Simulation summary

Formula  Symmetry  Functional  Remark  Result
TlBi(PO4)2  #82  r²SCAN  -  volume of the conventional unit cell 272.6 Å³; number of formula units Z 2
beta-FeSe  #129  DFT-LDA  not the ground state; doubtful  unit cell volume 69.02 Å³; number of formula units Z 2; volume per atom 17.26 Å³
NaRhS2  #160  BEEF-vdW  -  volume of the unit cell (hexagonal axes) 220.8 Å³; number of formula units Z 3
Ba6ScCr(BO3)6  #148  HSE  -  cell volume V (hexagonal axes, Z = 3) 1289 Å³; volume per atom 13.43 Å³
LiAgCrF6  #5  r2SCAN+U  -  unit-cell volume (18 atoms) 213.8 Å³
V2Pt3Zn  #123  PET-OMat-S (machine-learned potential)  -  volume of the conventional unit cell (Z = 1) 86.50 Å³
CdMg2Zn2STe4  Cm  r2SCAN+rVV10  -  unit cell volume 586.1 Å³; number of formula units Z 2
MgGe2O5  #63  rigid-ion Morse (force field)  -  cell volume V (Z = 4) 344.5 Å³